At the r²SCAN level, Y₂Rh₄AlGe₃ in P-4m2 shows a Drude plasma energy ħΩ_p of 4.06 eV, an RMS Fermi velocity of 3.74 ×10⁵ m/s, a ρ·λ of 12.9 ×10⁻¹⁶ Ω m², a smallest principal plasma frequency of 3.10 eV, a largest intraband plasma frequency of 4.47 eV and a figure of merit ρλ along the optimal transport axis of 11.1 ×10⁻¹⁶ Ω m².
At the DD-RSH-CAM level, an Oᵢ center in anatase titania (remark: further charges may be stable) shows a (3+/2+) triple donor level above the valence band of 1.50 eV, a (3+/2+) triple donor level below the conduction band of 3.15 eV, a (2+/0) transition level above the valence band of 1.88 eV, a (2+/0) transition level below the conduction band of 2.77 eV, a (0/2-) transition level above the valence band of 3.63 eV and a (0/2-) transition level below the conduction band of 1.02 eV.
At the r²SCAN+rVV10 level, Ba(SH)I in P6₃mc shows a ρ of 3.73 g cm⁻³, an energy relative to competing phases of 76 meV atom⁻¹ and a cohesive energy per atom of 3.75 eV per atom.
At the r²SCAN level, CaLaPd₄Ga₂ in P-6m2 shows an elastic constant C11 of 149 GPa, an elastic constant C12 of 76.2 GPa, an elastic constant C13 of 47.7 GPa, an elastic constant C33 of 86.8 GPa and an elastic constant C44 of 23.1 GPa.
At the r²SCAN+rVV10 level, TaNbTe4 in P1 shows a Drude plasma energy ħΩ_p of 2.17 eV, an RMS Fermi velocity of 3.71 ×10⁵ m/s, a ρ·λ of 41.4 ×10⁻¹⁶ Ω m², a smallest principal plasma frequency of 1.29 eV, a largest intraband plasma frequency of 3.20 eV and a figure of merit ρλ along the optimal transport axis of 20.6 ×10⁻¹⁶ Ω m².
At the HSE06 level, Mg₂ZnAsN in P4/mmm shows a calculated minimum direct energy gap of 0.79 eV and a calculated electronic band gap Eg with SOC included of 0.68 eV.
At the r²SCAN level, Hf₅BN₄ in I4/m shows a B0 of 255 GPa.
According to r²SCAN, Dy₆Ni₂Ga in Immm has a D(EF) of 0.82 per eV per atom.
At the r²SCAN level, NiRh₃ in Pmmm shows a (ρλ)_max (worst transport axis) of 5.59 ×10⁻¹⁶ Ω m² and a transport spin polarization of -22 %.
According to r²SCAN, the (011) surface of Sc4ZrN5 in Immm (ending in half a plane of Sc over N and Zr) has an electron work function of 2.15 eV.
According to HSE06, Mo on Sn's site in amorphous SnO2 (mean over sites) (remark: this method failed its lab check; a learned potential made the glass; often metastable) has a (+/0) donor level above the valence band of 2.88 eV and a (+/0) donor level below the conduction band of -0.60 eV.
At the r²SCAN+U+rVV10 level, MoO(HSO4)(SO4) in P21/c shows a Vzz at the Mo nucleus of 3.39 ×10²¹ V/m², an EFG asymmetry (Mo) of 0.60, a size of the Mo NMR quadrupolar coupling CQ of 1.80 MHz, a highest Mo NQR frequency of 0.509 MHz, a Vzz at the H nucleus of 2.19 ×10²¹ V/m² and an EFG asymmetry (H) of 0.20.
According to PBEsol, a neutral V_Si center (site 3 of 3) in carborundum (SiC) in Imm2 (30-atom simulation cell) has a density of states within about 0.4 eV of the Fermi energy of 0.133 states/eV per atom.
At the r²SCAN level, La₂Rh₅Ga₂Sn in P4/mbm shows a ⟨q_Bader⟩(La) of 1.48 e, a ⟨q_Bader⟩(Rh) of -0.75 e, a ⟨q_Bader⟩(Ga) of 0.25 e and a ⟨q_Bader⟩(Sn) of 0.30 e.
According to r²SCAN+rVV10, C₈H₁₁Cl₂O₂PPd in P-1 has a 4d orbital population per Pd atom (occupied states) of 8.9, a centre of gravity of the occupied Pd 4d states with respect to the top of the valence band of -1.78 eV, a 1s orbital population per H atom (occupied states) of 0.7, a centre of gravity of the occupied H 1s states with respect to the top of the valence band of -5.11 eV, a 2p orbital population per C atom (occupied states) of 2.9 and a centre of gravity of the occupied C 2p states with respect to the top of the valence band of -4.54 eV.
At the a fit to the RPA's screening (on r²SCAN's bands) level, Li₂CaH₄ in Pnma shows an inverse screening length of 1.19 Å⁻¹.